Simulation summary

Task: estimate the PET-MAD-S 1.6 (machine-learned potential) result for ZnGeN2 (zinc germanium dinitride) [I-42d].
Answer: cell volume V 181.0 Å³, number of atoms in the cell 16 and volume per atom 11.31 Å³

Task: estimate the r2SCAN result for N2NbZr [P4/nmm].
Answer: unit-cell volume 91.34 Å³, number of atoms in the cell 8 and volume per atom 11.42 Å³